compound & space group & theory & remark & result \\
\hline
LaSbSiO$_{6}$ & P$\bar{6}$c2, no. 188 & HSEsol & - & total magnetic moment per formula unit 0.00 μB \\
La2FeCoO6 & R-3 & MS1 & - & magnetic moment per formula unit 5.0 μB \\
Mn3S4 & C2/m & r2SCAN+rVV10 & the magnetic order is undecided & magnetic moment 0.00 μB per formula unit \\
K$_{2}$CaCu$_{6}$O$_{2}$(AsO$_{4}$)$_{4}$ & C2, no. 5 & r2SCAN+U & - & magnetic moment 2.00 μB per formula unit \\
InGaTiO$_{5}$ & Pnma, no. 62 & r2SCAN+rVV10 & - & net moment 0.00 μB/formula unit \\
RbMgMoF$_{6}$ & Imma, no. 74 & r2SCAN+U & - & net moment per formula unit 3.00 μB \\
CsMnF$_{4}$ & P4/mbm, no. 127 & r2SCAN+rVV10 & the magnetic order is undecided & net moment per formula unit 4.00 μB \\
HoIr$_{3}$B$_{2}$ & P6/mmm, no. 191 & DFT (r2SCAN) & 4f moments left out & magnetic moment per formula unit 0.00 μB \\
MnCr3Co4Ge4 & C2/m & DFT (r2SCAN) & another spin order may be lower & total magnetization per formula unit 14.78 μ_B \\
rhombohedral C$_{2}$MnO$_{6}$ & R$\bar{3}$ & PBEsol+SOC & - & total spin moment 3.00 μB/formula unit \\
Ni$_{6}$ZnSn & Fm$\bar{3}$m, no. 225 & DFT (r2SCAN) & - & total spin moment 1.87 μB per formula unit \\
zinc blende InAs & - & hybrid DFT (HSE06) & - & net moment per formula unit 0.00 μB \\
CaY$_{2}$O$_{4}$ & Fd$\bar{3}$m, no. 227 & r2SCANh & - & magnetic moment 0.00 μB/formula unit \\
CoNi5 & Cmmm & r2SCAN+rVV10 & - & total magnetic moment 5.59 μB per formula unit \\
SrCuMnTe3 & P21/m & DFT (r2SCAN) & - & net magnetic moment 4.15 μB/formula unit \\
ZrRu$_{2}$O$_{5}$ & Pmn2$_{1}$, no. 31 & DFT (r2SCAN) & - & net magnetic moment 0.43 μB/formula unit \\
ZrMnSn & Pnma, no. 62 & DFT (r2SCAN) & - & net magnetic moment 0.00 μB/formula unit \\
PtCo$_{4}$Al$_{5}$ & P4/m, no. 83 & DFT (LDA) & another spin order may be lower & magnetic moment per formula unit 0.99 μB \\
Sc$_{5}$TiZn$_{4}$ & P4/mmm, no. 123 & DFT (r2SCAN) & - & magnetic moment 0.00 μB per formula unit \\
Li$_{2}$NiBN & P4/nmm, no. 129 & DFT-PBE & - & net magnetic moment 0.00 μB per formula unit \\
Nb$_{4}$O$_{9}$I$_{2}$ & Imm2, no. 44 & DFT (r2SCAN) & - & magnetic moment per formula unit 0.00 μB \\
Sr2Pd3As3 & Immm & DFT (r2SCAN) & - & total magnetization per formula unit 0.00 μ_B \\
MoOF$_{3}$ & Cm, no. 8 & r2SCAN+U+rVV10 & - & total magnetization per formula unit 0.00 μ_B \\
ScZr$_{2}$Ge$_{2}$ & P4/mbm, no. 127 & DFT (r2SCAN) & - & total magnetization per formula unit 0.87 μ_B \\
Hg$_{2}$PoTe & Cmmm, no. 65 & r2SCAN+rVV10 & - & total spin moment 0.00 μB per formula unit \\
CrFePd$_{6}$ & P4/mmm, no. 123 & DFT (r2SCAN) & - & net moment per formula unit 0.00 μB \\
MnAuIn$_{4}$ & I422, no. 97 & MS2 & another spin order may be lower & magnetic moment 3.83 μB/formula unit \\
Er$_{2}$(SeO$_{3}$)$_{3}$ & P$\bar{1}$, no. 2 & DFT (r2SCAN) & 4f moments left out & net moment per formula unit 0.00 μB \\
FeVS$_{2}$Se$_{2}$ & P$\bar{6}$m2, no. 187 & optB88-vdW & another spin order may be lower & total spin moment 2.03 μB per formula unit \\
Nb$_{3}$NiSi$_{3}$ & C2/m, no. 12 & DFT (r2SCAN) & - & net magnetic moment 0.00 μB/formula unit \\
NbO$_{2}$(NO$_{3}$) & P$\bar{1}$, no. 2 & rev-vdW-DF2 & - & magnetic moment 0.00 μB/formula unit \\
Na$_{15}$Pb$_{4}$ & I$\bar{4}$3d, no. 220 & DFT (r2SCAN) & the magnetic order is undecided & total spin moment per formula unit 0.72 μB \\